Simulation summary

r2SCAN+rVV10 run on VReCl6 in R3 finished: unit cell volume (hexagonal axes) = 534.5 Å³, number of formula units Z = 3
GGA-PBEsol run on Be2GeSiAs3P in P1 finished: unit cell volume = 149.4 Å³, number of formula units Z = 1
GGA-PBEsol run on Ba4La4Sb3As in Amm2 finished: unit cell volume (24 atoms) = 848.8 Å³, volume per atom = 35.37 Å³
r2SCAN meta-GGA run on Cs2Pt3Pb5 in P6/mmm finished: unit cell volume = 429.3 Å³, number of atoms in the cell = 10
r2SCAN meta-GGA run on NiAl2 in P-3m1 finished: unit cell volume (3 atoms) = 40.43 Å³
SevenNet-l3i5 (machine-learned potential) run on Sr2TiSnO6 in I4/m finished: unit cell volume = 259.8 Å³, number of formula units Z = 2
r2SCAN+D4 run on SiTe in R3m finished: unit cell volume (hexagonal axes, 6 atoms) = 155.8 Å³
PET-OMAD-S (machine-learned potential) run on In5AlN4Sb2 in P3m1 finished: unit cell volume = 225.4 Å³, number of atoms in the cell = 12
GGA-PBEsol run on antifluorite Ca2Sn finished: unit cell volume (Z = 4) = 417.1 Å³
DFT-LDA run on AgCu2AsSe4 in I-42m finished: unit cell volume (16 atoms) = 350.2 Å³
r2SCAN+SOC run on CaRh3Ge2 in P6/mmm finished: unit cell volume = 102.1 Å³, number of formula units Z = 1
BEEF-vdW run on sodalite-type Ca4Al6WO16 in I-43m finished: unit cell volume = 849.4 Å³, number of atoms in the cell = 54
GGA-PBE run on SiC in P-6m2 finished: unit cell volume (Z = 1) = 18.24 Å³
r2SCAN meta-GGA run on YNiCu in Pmma finished: unit cell volume (Z = 2) = 106.1 Å³
DFT-LDA run on VSnO2 in R-3m finished: unit cell volume (hexagonal axes) = 157.0 Å³, number of atoms in the cell = 12
HSE06 hybrid DFT run on YSc3InN5 in Imm2 finished: unit cell volume (Z = 2) = 244.1 Å³
HSE06 hybrid DFT run on Ga2Al2PAs3 in Pmm2 finished: unit cell volume = 177.5 Å³, number of formula units Z = 1
r2SCAN meta-GGA run on pyrite-type PtAs2 finished: unit cell volume = 217.0 Å³, number of atoms in the cell = 12
revTPSS run on Sn3P4 in P-43m finished: unit cell volume (7 atoms) = 173.9 Å³, volume per atom = 24.84 Å³
r2SCAN+rVV10 run on TlI3 in R-3m finished: unit cell volume (hexagonal axes, 12 atoms) = 473.9 Å³, volume per atom = 39.49 Å³
PET-OMat-S (machine-learned potential) run on Ta2W3MoN6 in P3m1 finished: unit cell volume = 147.9 Å³, number of formula units Z = 1
r2SCAN meta-GGA run on Ni3O in P6322 (remark: doubtful) finished: unit cell volume (8 atoms) = 82.95 Å³
r2SCANh run on BeTe in F-43m finished: unit cell volume (Z = 4) = 180.3 Å³, volume per atom = 22.53 Å³
r2SCAN meta-GGA run on C7Si in R3m finished: unit cell volume (hexagonal axes) = 163.3 Å³, number of formula units Z = 3, volume per atom = 6.806 Å³